Calculated properties

Formula & Symmetry & Functional & Bulk modulus B [GPa] \\
\hline
indium oxide hydroxide (InO(OH)) & No. 31 & r2SCAN & 133 \\